First-principles data

Crystal & Symmetry & System & Theory & Remark & Result \\
\hline
Ca$_2$Ag & Pnma & (1 1 0)-oriented surface, 5.3 Å thick layer & HSE06 hybrid DFT & doubtful: it includes the strain energy of another functional's geometry & specific surface energy 0.52 J m-2 \\
K3TlU2Se6 & C2/m & - & HSE06 hybrid DFT & - & calculated E$_{gap}$ 1.55 eV \\
Ti$_4$RhN$_2$ & Cmcm & - & r2SCAN meta-GGA & - & E$_{form}$ -1.40 eV per atom \\
Ba$_3$Al$_2$As$_4$ & Pnma & 300 K & r2SCAN+rVV10 & - & κ$_{lat}$ 1.2 W/m·K; κ$_{lat}$ without phonon-isotope scattering 1.2 W/m·K; lattice thermal conductivity at a crystallite size of 100 nm 0.85 W/m·K; phonon thermal diffusivity D$_{ph}$ 0.89 mm²/s; constant-volume heat capacity 1.35 MJ/(m³ K); heat-capacity-weighted relative anharmonic linewidth (% of phonon frequency) 1.8 \\
CrSnVO6 & P42nm & at 300 K & r2SCAN+U & - & κ$_{lat}$ 8.2 W/m·K; κ$_{lat}$ without phonon-isotope scattering 8.3 W/m·K; lattice thermal conductivity at a crystallite size of 100 nm 5.5 W/m·K; phonon thermal diffusivity D$_{ph}$ 2.8 mm²/s; constant-volume heat capacity 2.89 MJ/(m³ K); heat-capacity-weighted relative anharmonic linewidth (% of phonon frequency) 2.4 \\
MgSnF6 & R-3 & electrons & r2SCAN with spin–orbit coupling & - & Seebeck coefficient α for a doping density of 1e+18/cm³ at room temperature -441 uV/K; Seebeck coefficient α for a doping density of 1e+19/cm³ at room temperature -248 uV/K; Seebeck coefficient α for a doping density of 1e+20/cm³ at room temperature -89 uV/K; Seebeck coefficient α for a doping density of 1e+21/cm³ at room temperature -21 uV/K \\
Zr$_6$InBi$_2$ & P-62m & - & r2SCAN meta-GGA & - & E$_{form}$ -0.39 eV per atom \\
BN0.969P0.031 & F-43m & random alloy & r2SCAN meta-GGA & - & ΔE$_{mix}$ 79.6 meV atom⁻¹; interaction parameter Ω 5.335 eV per shared site; crystallographic density D$_x$ 3.48 g/cm³; relative volume of mixing ΔV$_{mix}$/V$_{Vegard}$ 0.4 % \\
C$_{12}$H$_{20}$N$_2$O$_6$ & P-1 & - & r2SCAN+rVV10 & - & elastic stiffness C11 24.2 GPa; elastic stiffness C12 17.1 GPa; elastic stiffness C13 14.0 GPa; elastic stiffness C22 26.7 GPa; elastic stiffness C23 11.4 GPa; elastic stiffness C33 27.1 GPa \\
Mg2FePt5 & Pbam & - & r2SCAN meta-GGA & metallic, and in good metals electrons carry most of the heat & ratio of bulk to shear moduli (K/G) 2.65; speed of longitudinal sound waves 4.33 km/s; transverse sound velocity 2.17 km/s; average sound speed v$_{avg}$ 2.43 km/s; θ$_D$ 294 K; minimum lattice thermal conductivity κ$_{min}$ 0.79 W/m·K \\
SrZn$_7$Si$_8$Sb$_4$As$_{12}$ & P1 & spin-unpolarized & r2SCANh & - & volume 23.4 Å³/atom \\
MnFeHfN$_3$ & Cm & - & r2SCAN meta-GGA & - & maximum on-site magnetic moment 3.52 μB; μ_0M_s 0.00 T; energy change from FM to the most stable non-FM ordering -445 meV per magnetic atom \\
ScInS$_2$ & R-3m & - & r2SCAN meta-GGA & without LO-TO splitting & highest Γ-point phonon frequency 314 cm⁻¹ \\
Sr$_2$Pt$_5$Ge$_4$ & Fmmm & - & r2SCAN meta-GGA & - & volume 20.1 Å³/atom \\
ZrTi$_2$Co & P4/mmm & - & r2SCAN meta-GGA & the magnetic order is undecided & maximum on-site magnetic moment 1.40 μB; μ_0M_s 0.17 T; magnitude of the spin polarization at the Fermi level 5 %; energy change from FM to the most stable non-FM ordering 3 meV per magnetic atom \\
CuMnAu$_2$O$_6$ & C2/c & - & r2SCAN+U & - & magnitude of the Cu spin magnetic moment with spin-orbit coupling 0.80 μB; magnitude of the Mn spin magnetic moment with spin-orbit coupling 3.23 μB \\